Simulation summary

At the HISS level, Sc6AsS5 in C2/m shows a unit cell volume of 428.6 Å³, a number of atoms in the cell of 24 and a volume per atom of 17.86 Å³.